{"compound": "InAlP2", "space_group": "I-42d", "system": "free holes", "method": "r2SCAN + spin-orbit coupling", "Seebeck coefficient (1e+18 cm⁻³ doping, 300 K) [μV/K]": 548, "Seebeck coefficient (1e+19 cm⁻³ doping, 300 K) [μV/K]": 354, "Seebeck coefficient (1e+20 cm⁻³ doping, 300 K) [μV/K]": 180, "Seebeck coefficient (1e+21 cm⁻³ doping, 300 K) [μV/K]": 59}
{"compound": "Rb2S3", "space_group": "Cmc21", "system": "electrons as charge carriers", "method": "r2SCAN + spin-orbit coupling", "Seebeck coefficient (1e+18 cm⁻³ doping, 300 K) [μV/K]": -484, "Seebeck coefficient (1e+19 cm⁻³ doping, 300 K) [μV/K]": -289, "Seebeck coefficient (1e+20 cm⁻³ doping, 300 K) [μV/K]": -118, "Seebeck coefficient (1e+21 cm⁻³ doping, 300 K) [μV/K]": -29}
{"compound": "RbAuO2", "space_group": "Cmcm", "system": "electrons as charge carriers", "method": "r2SCAN + spin-orbit coupling", "Seebeck coefficient (1e+18 cm⁻³ doping, 300 K) [μV/K]": -634, "Seebeck coefficient (1e+19 cm⁻³ doping, 300 K) [μV/K]": -437, "Seebeck coefficient (1e+20 cm⁻³ doping, 300 K) [μV/K]": -247, "Seebeck coefficient (1e+21 cm⁻³ doping, 300 K) [μV/K]": -102}
{"compound": "Pt5AlP", "space_group": "P4/mmm", "system": "free holes", "method": "HSE06 + spin-orbit coupling", "Seebeck coefficient (1e+18 cm⁻³ doping, 300 K) [μV/K]": 0, "Seebeck coefficient (1e+19 cm⁻³ doping, 300 K) [μV/K]": 0, "Seebeck coefficient (1e+20 cm⁻³ doping, 300 K) [μV/K]": 1, "Seebeck coefficient (1e+21 cm⁻³ doping, 300 K) [μV/K]": 6}
{"compound": "dolomite-type SrSn(BO3)2", "space_group": "R-3", "system": "holes", "method": "r2SCAN + spin-orbit coupling", "Seebeck coefficient (1e+18 cm⁻³ doping, 300 K) [μV/K]": 754, "Seebeck coefficient (1e+19 cm⁻³ doping, 300 K) [μV/K]": 556, "Seebeck coefficient (1e+20 cm⁻³ doping, 300 K) [μV/K]": 358, "Seebeck coefficient (1e+21 cm⁻³ doping, 300 K) [μV/K]": 169}
{"compound": "elpasolite Rb2KBiF6", "system": "free holes", "method": "r2SCAN + spin-orbit coupling", "Seebeck coefficient (1e+18 cm⁻³ doping, 300 K) [μV/K]": 720, "Seebeck coefficient (1e+19 cm⁻³ doping, 300 K) [μV/K]": 522, "Seebeck coefficient (1e+20 cm⁻³ doping, 300 K) [μV/K]": 325, "Seebeck coefficient (1e+21 cm⁻³ doping, 300 K) [μV/K]": 140}
{"compound": "mullite-type Bi2Al4O9", "system": "free holes", "method": "r2SCAN + spin-orbit coupling", "Seebeck coefficient (1e+18 cm⁻³ doping, 300 K) [μV/K]": 632, "Seebeck coefficient (1e+19 cm⁻³ doping, 300 K) [μV/K]": 434, "Seebeck coefficient (1e+20 cm⁻³ doping, 300 K) [μV/K]": 244, "Seebeck coefficient (1e+21 cm⁻³ doping, 300 K) [μV/K]": 103}
{"compound": "Ag2CdGeO4", "space_group": "I-4", "system": "electrons as charge carriers", "method": "HSE06 + spin-orbit coupling", "Seebeck coefficient (1e+18 cm⁻³ doping, 300 K) [μV/K]": -329, "Seebeck coefficient (1e+19 cm⁻³ doping, 300 K) [μV/K]": -148, "Seebeck coefficient (1e+20 cm⁻³ doping, 300 K) [μV/K]": -40}
{"compound": "ilmenite-type CaSnO3", "system": "free holes", "method": "r2SCAN + spin-orbit coupling", "Seebeck coefficient (1e+18 cm⁻³ doping, 300 K) [μV/K]": 826, "Seebeck coefficient (1e+19 cm⁻³ doping, 300 K) [μV/K]": 628, "Seebeck coefficient (1e+20 cm⁻³ doping, 300 K) [μV/K]": 429, "Seebeck coefficient (1e+21 cm⁻³ doping, 300 K) [μV/K]": 233}
{"compound": "MgSnAsP", "space_group": "I212121", "system": "free holes", "method": "r2SCAN + spin-orbit coupling", "Seebeck coefficient (1e+18 cm⁻³ doping, 300 K) [μV/K]": 498, "Seebeck coefficient (1e+19 cm⁻³ doping, 300 K) [μV/K]": 309, "Seebeck coefficient (1e+20 cm⁻³ doping, 300 K) [μV/K]": 152, "Seebeck coefficient (1e+21 cm⁻³ doping, 300 K) [μV/K]": 61}
{"compound": "CrO2F2", "space_group": "P21/c", "system": "holes", "method": "HSE06 + spin-orbit coupling", "remark": "The holes are so heavy that they may hop rather than move in bands, which the calculation assumes", "Seebeck coefficient (1e+18 cm⁻³ doping, 300 K) [μV/K]": 822, "Seebeck coefficient (1e+19 cm⁻³ doping, 300 K) [μV/K]": 623, "Seebeck coefficient (1e+20 cm⁻³ doping, 300 K) [μV/K]": 425, "Seebeck coefficient (1e+21 cm⁻³ doping, 300 K) [μV/K]": 225}
{"compound": "ZrTe", "space_group": "P-6m2", "system": "free holes", "method": "r2SCAN + spin-orbit coupling", "remark": "The undoped crystal's own electrons and holes change the coefficient by 10 μV/K or more up to 10²⁰ per cm³ at 300 K, up to 10²⁰ at 600 K and up to 10²¹ at 900 K, and the second set's often at heavier doping and lower temperature too. Those values hang on the overlap, and on giving electrons and holes the same relaxation time. r2SCAN can close a real gap. HSE06 gives these bands no gap", "Seebeck coefficient (1e+18 cm⁻³ doping, 300 K) [μV/K]": 38, "Seebeck coefficient (1e+19 cm⁻³ doping, 300 K) [μV/K]": 39, "Seebeck coefficient (1e+20 cm⁻³ doping, 300 K) [μV/K]": 43, "Seebeck coefficient (1e+21 cm⁻³ doping, 300 K) [μV/K]": 28}
{"compound": "Ba2SnTe2S2", "space_group": "P21/m", "system": "free holes", "method": "r2SCAN + spin-orbit coupling", "remark": "The undoped crystal's own electrons and holes change the coefficient by 10 μV/K or more up to 10¹⁸ per cm³ at 900 K, and the second set's often at heavier doping and lower temperature too. Those values hang on the gap, and on giving electrons and holes the same relaxation time. r2SCAN usually makes a gap too narrow. HSE06 gives these bands a gap of 1.30 eV", "Seebeck coefficient (1e+18 cm⁻³ doping, 300 K) [μV/K]": 428, "Seebeck coefficient (1e+19 cm⁻³ doping, 300 K) [μV/K]": 237, "Seebeck coefficient (1e+20 cm⁻³ doping, 300 K) [μV/K]": 90, "Seebeck coefficient (1e+21 cm⁻³ doping, 300 K) [μV/K]": 16}
{"compound": "K2B6H6", "space_group": "Fm-3m", "system": "free holes", "method": "r2SCAN + spin-orbit coupling", "remark": "The holes are so heavy that they may hop rather than move in bands, which the calculation assumes", "Seebeck coefficient (1e+18 cm⁻³ doping, 300 K) [μV/K]": 814, "Seebeck coefficient (1e+19 cm⁻³ doping, 300 K) [μV/K]": 615, "Seebeck coefficient (1e+20 cm⁻³ doping, 300 K) [μV/K]": 417, "Seebeck coefficient (1e+21 cm⁻³ doping, 300 K) [μV/K]": 219}
{"compound": "Ag2ZnGeSe4", "space_group": "I-4", "system": "electrons as charge carriers", "method": "HSE06 + spin-orbit coupling", "Seebeck coefficient (1e+18 cm⁻³ doping, 300 K) [μV/K]": -229, "Seebeck coefficient (1e+19 cm⁻³ doping, 300 K) [μV/K]": -81, "Seebeck coefficient (1e+20 cm⁻³ doping, 300 K) [μV/K]": -23}
{"compound": "AgIn3Sb2Te2", "space_group": "P-4m2", "system": "free holes", "method": "r2SCAN + spin-orbit coupling", "remark": "The undoped crystal's own electrons and holes change the coefficient by 10 μV/K or more up to 10¹⁹ per cm³ at 300 K, up to 10¹⁹ at 600 K and up to 10²⁰ at 900 K, and the second set's often at heavier doping and lower temperature too. Those values, of which some even have their sign reversed, hang on the gap, and on giving electrons and holes the same relaxation time. r2SCAN usually makes a gap too narrow. HSE06 gives these bands a gap of 0.27 eV", "Seebeck coefficient (1e+18 cm⁻³ doping, 300 K) [μV/K]": 13, "Seebeck coefficient (1e+19 cm⁻³ doping, 300 K) [μV/K]": 199, "Seebeck coefficient (1e+20 cm⁻³ doping, 300 K) [μV/K]": 89, "Seebeck coefficient (1e+21 cm⁻³ doping, 300 K) [μV/K]": 25}
{"compound": "BaAg2TiF8", "space_group": "P2/m", "system": "holes", "method": "r2SCAN + spin-orbit coupling", "remark": "The holes are so heavy that they may hop rather than move in bands, which the calculation assumes", "Seebeck coefficient (1e+18 cm⁻³ doping, 300 K) [μV/K]": 773, "Seebeck coefficient (1e+19 cm⁻³ doping, 300 K) [μV/K]": 574, "Seebeck coefficient (1e+20 cm⁻³ doping, 300 K) [μV/K]": 376, "Seebeck coefficient (1e+21 cm⁻³ doping, 300 K) [μV/K]": 173}
{"compound": "Ba3Si2B6O16", "space_group": "P-1", "system": "electrons", "method": "r2SCAN + spin-orbit coupling", "Seebeck coefficient (1e+18 cm⁻³ doping, 300 K) [μV/K]": -431, "Seebeck coefficient (1e+19 cm⁻³ doping, 300 K) [μV/K]": -238, "Seebeck coefficient (1e+20 cm⁻³ doping, 300 K) [μV/K]": -83, "Seebeck coefficient (1e+21 cm⁻³ doping, 300 K) [μV/K]": -21}
{"compound": "MgCdS2", "space_group": "P3m1", "system": "electrons", "method": "r2SCAN + spin-orbit coupling", "Seebeck coefficient (1e+18 cm⁻³ doping, 300 K) [μV/K]": -303, "Seebeck coefficient (1e+19 cm⁻³ doping, 300 K) [μV/K]": -128, "Seebeck coefficient (1e+20 cm⁻³ doping, 300 K) [μV/K]": -34}
{"compound": "Cu2SiSeS2", "space_group": "Imm2", "system": "free holes", "method": "HSE06 + spin-orbit coupling", "Seebeck coefficient (1e+18 cm⁻³ doping, 300 K) [μV/K]": 567, "Seebeck coefficient (1e+19 cm⁻³ doping, 300 K) [μV/K]": 369, "Seebeck coefficient (1e+20 cm⁻³ doping, 300 K) [μV/K]": 173, "Seebeck coefficient (1e+21 cm⁻³ doping, 300 K) [μV/K]": 30}
{"compound": "K2Pb(OH)6", "space_group": "R-3", "system": "electrons as charge carriers", "method": "HSE06 + spin-orbit coupling", "Seebeck coefficient (1e+18 cm⁻³ doping, 300 K) [μV/K]": -402, "Seebeck coefficient (1e+19 cm⁻³ doping, 300 K) [μV/K]": -212, "Seebeck coefficient (1e+20 cm⁻³ doping, 300 K) [μV/K]": -68}
{"compound": "CaV2O2F8", "space_group": "C2/m", "system": "electrons as charge carriers", "method": "r2SCAN + spin-orbit coupling", "remark": "The electrons are so heavy that they may hop rather than move in bands, which the calculation assumes", "Seebeck coefficient (1e+18 cm⁻³ doping, 300 K) [μV/K]": -798, "Seebeck coefficient (1e+19 cm⁻³ doping, 300 K) [μV/K]": -600, "Seebeck coefficient (1e+20 cm⁻³ doping, 300 K) [μV/K]": -402, "Seebeck coefficient (1e+21 cm⁻³ doping, 300 K) [μV/K]": -210}
{"compound": "Li8N2Se", "space_group": "I41md", "system": "electrons", "method": "HSE06 + spin-orbit coupling", "Seebeck coefficient (1e+18 cm⁻³ doping, 300 K) [μV/K]": -355, "Seebeck coefficient (1e+19 cm⁻³ doping, 300 K) [μV/K]": -170, "Seebeck coefficient (1e+20 cm⁻³ doping, 300 K) [μV/K]": -49}
{"compound": "Ge3Sb2O9", "space_group": "P63/m", "system": "electrons as charge carriers", "method": "r2SCAN + spin-orbit coupling", "Seebeck coefficient (1e+18 cm⁻³ doping, 300 K) [μV/K]": -586, "Seebeck coefficient (1e+19 cm⁻³ doping, 300 K) [μV/K]": -389, "Seebeck coefficient (1e+20 cm⁻³ doping, 300 K) [μV/K]": -199, "Seebeck coefficient (1e+21 cm⁻³ doping, 300 K) [μV/K]": -52}
{"compound": "LaInGeS4", "space_group": "P21", "system": "free holes", "method": "r2SCAN + spin-orbit coupling", "Seebeck coefficient (1e+18 cm⁻³ doping, 300 K) [μV/K]": 541, "Seebeck coefficient (1e+19 cm⁻³ doping, 300 K) [μV/K]": 344, "Seebeck coefficient (1e+20 cm⁻³ doping, 300 K) [μV/K]": 161, "Seebeck coefficient (1e+21 cm⁻³ doping, 300 K) [μV/K]": 38}
{"compound": "K2Zn(NH2)4", "space_group": "P-1", "system": "electrons as charge carriers", "method": "r2SCAN + spin-orbit coupling", "Seebeck coefficient (1e+18 cm⁻³ doping, 300 K) [μV/K]": -390, "Seebeck coefficient (1e+19 cm⁻³ doping, 300 K) [μV/K]": -200, "Seebeck coefficient (1e+20 cm⁻³ doping, 300 K) [μV/K]": -62}
{"compound": "Ta3S5", "space_group": "P1", "system": "electrons as charge carriers", "method": "r2SCAN + spin-orbit coupling", "remark": "The undoped crystal's own electrons and holes change the coefficient by 10 μV/K or more up to 10²⁰ per cm³ at 300 K, up to 10²¹ at 600 K and up to 10²¹ at 900 K, and the second set's often at heavier doping and lower temperature too. Those values, of which some even have their sign reversed, hang on the overlap, and on giving electrons and holes the same relaxation time. r2SCAN can close a real gap. HSE06 gives these bands no gap", "Seebeck coefficient (1e+18 cm⁻³ doping, 300 K) [μV/K]": 5, "Seebeck coefficient (1e+19 cm⁻³ doping, 300 K) [μV/K]": -3, "Seebeck coefficient (1e+20 cm⁻³ doping, 300 K) [μV/K]": -57, "Seebeck coefficient (1e+21 cm⁻³ doping, 300 K) [μV/K]": -36}
{"compound": "GaAlF6", "space_group": "R-3", "system": "free holes", "method": "r2SCAN + spin-orbit coupling", "remark": "The holes are so heavy that they may hop rather than move in bands, which the calculation assumes", "Seebeck coefficient (1e+18 cm⁻³ doping, 300 K) [μV/K]": 834, "Seebeck coefficient (1e+19 cm⁻³ doping, 300 K) [μV/K]": 636, "Seebeck coefficient (1e+20 cm⁻³ doping, 300 K) [μV/K]": 438, "Seebeck coefficient (1e+21 cm⁻³ doping, 300 K) [μV/K]": 245}
{"compound": "Ca4Ni3C5", "space_group": "C2/m", "system": "electrons as charge carriers", "method": "HSE06 + spin-orbit coupling", "Seebeck coefficient (1e+20 cm⁻³ doping, 300 K) [μV/K]": -1, "Seebeck coefficient (1e+21 cm⁻³ doping, 300 K) [μV/K]": -13}
{"compound": "orthorhombic Ta2NiSe5", "system": "electrons as charge carriers", "method": "r2SCAN + spin-orbit coupling", "remark": "The undoped crystal's own electrons and holes change the coefficient by 10 μV/K or more up to 10²⁰ per cm³ at 300 K, up to 10²¹ at 600 K and up to 10²¹ at 900 K, and the second set's often at heavier doping and lower temperature too. Those values hang on the overlap, and on giving electrons and holes the same relaxation time. r2SCAN can close a real gap", "Seebeck coefficient (1e+20 cm⁻³ doping, 300 K) [μV/K]": -21, "Seebeck coefficient (1e+21 cm⁻³ doping, 300 K) [μV/K]": -43}
{"compound": "DyP", "space_group": "Fm-3m", "system": "electrons", "method": "HSE06 hybrid DFT", "Seebeck coefficient (1e+18 cm⁻³ doping, 300 K) [μV/K]": -6, "Seebeck coefficient (1e+19 cm⁻³ doping, 300 K) [μV/K]": -6, "Seebeck coefficient (1e+20 cm⁻³ doping, 300 K) [μV/K]": -7, "Seebeck coefficient (1e+21 cm⁻³ doping, 300 K) [μV/K]": -16}
{"compound": "Ba2CaWN4", "space_group": "Fddd", "system": "free holes", "method": "HSE06 + spin-orbit coupling", "Seebeck coefficient (1e+18 cm⁻³ doping, 300 K) [μV/K]": 593, "Seebeck coefficient (1e+19 cm⁻³ doping, 300 K) [μV/K]": 396, "Seebeck coefficient (1e+20 cm⁻³ doping, 300 K) [μV/K]": 208, "Seebeck coefficient (1e+21 cm⁻³ doping, 300 K) [μV/K]": 62}